First-principles data

r2SCAN+rVV10 run on amorphous Ga50Si30W20 oxide (remark: a learned potential made the glass) finished: density = 4.30 g/cm³
r2SCAN run on MnRh3In2 [P-3m1] finished: magnetic moment = 0.8 μB per atom